DFT-r2SCAN gives CuThAsO in P4/nmm, tetragonal a cell volume per atom of 16.6 A^3/atom.

LAK gives AlMoNbW in P4mm, tetragonal a cell volume per atom of 16.8 A^3/atom.

DFT-r2SCAN gives La2MgPt2 in P4/mbm a cell volume per atom of 24.8 A^3/atom.

DFT-r2SCAN predicts that Pb3Zn3PoO6(PO4)2 in P321 has a cell volume per atom of 14.1 A^3/atom.

PET-MAD-S 1.6+D3(BJ) (machine-learned potential) gives GaOsNbMg in F-43m, cubic a cell volume per atom of 15.2 A^3/atom.

r²SCAN+D3(BJ) predicts that Al2Mg2S3Te2 in P-3m1, trigonal (-1.6% biaxial strain parallel to (0001)) has a cell volume per atom of 23.3 A^3/atom.

GFN1-xTB (tight binding) predicts that Ga2InBP4 in Cm, monoclinic has a cell volume per atom of 20.5 A^3/atom.

TM gives InMnAu2 in Fm-3m a cell volume per atom of 17.4 A^3/atom.